[SevenNet-0 (machine-learned potential)] Ti2Co5NiAl4 in I4/mmm: unit cell volume (Z = 2) = 295.6 Å³
[r2SCAN] Gd2Au in Pnma: unit cell volume (12 atoms) = 324.7 Å³